DFT results

formula  symmetry  theory  surface energy of the lowest termination of the easiest face at the C-rich limit [J/m²]  work function of the lowest termination of the easiest face at the C-rich limit [eV]
Mo2C  Pbcn  DFT-r2SCAN  2.57  4.12